| Compound | Symmetry | Theory | Remark | Result |
|---|---|---|---|---|
| L12 TiRh$_{3}$ | - | PET-OMat-S (machine-learned potential) | - | unit cell volume (4 atoms) 56.92 Å³ |
| VCrMnGe | F-43m | r2SCAN | doubtful | unit cell volume 197.8 Å³; number of formula units Z 4; volume per atom 12.36 Å³ |
| NiSnN$_{2}$ | I-42d | LAK | - | unit cell volume 212.6 Å³; number of formula units Z 4 |
| NpB2 | P6/mmm | rMS-RPBEl | - | unit cell volume 31.54 Å³; number of formula units Z 1; volume per atom 10.51 Å³ |
| SrPtGe3 | I4mm | r2SCAN | - | unit cell volume 206.2 Å³; number of atoms in the cell 10 |
| orthorhombic Cs$_{2}$SO$_{4}$ | - | r2SCAN | - | unit cell volume (Z = 4) 568.1 Å³ |
| GaAlB$_{2}$Sb$_{4}$ | Pmm2 | optPBE-vdW | - | unit cell volume 194.2 Å³; number of formula units Z 1 |
| TaNbAs2P2 | Pm | r2SCAN | - | unit cell volume (12 atoms) 204.8 Å³ |
| Ti$_{2}$W$_{2}$C$_{3}$ | C2/m | MACE-MPA-0 (machine-learned potential) | - | unit cell volume (Z = 2) 159.8 Å³ |
| LaAu$_{2}$GaSn | P4/nmm | MACE-MPA-0 (machine-learned potential) | - | unit cell volume (10 atoms) 231.6 Å³ |
| Cs$_{4}$InI$_{5}$ | I4 | r²SCAN+rVV10 | - | unit cell volume 1065 Å³; number of atoms in the cell 20 |
| RhPdNiAl | F-43m | PBEsol | - | unit cell volume (16 atoms) 206.9 Å³ |
| Ba$_{3}$Fe$_{8}$Ge$_{2}$As$_{6}$ | Amm2 | PBE | - | unit cell volume 814.3 Å³; number of atoms in the cell 38 |
| InBSbP | P3m1 | r2SCAN | - | unit cell volume (Z = 1) 82.49 Å³; volume per atom 20.62 Å³ |
| LaScSb$_{2}$ | R-3m | r2SCAN | - | unit cell volume (hexagonal axes, 12 atoms) 361.7 Å³ |
| AgCu$_{8}$ | I4/mmm | PBEsol | - | unit cell volume 214.9 Å³; number of atoms in the cell 18; volume per atom 11.94 Å³ |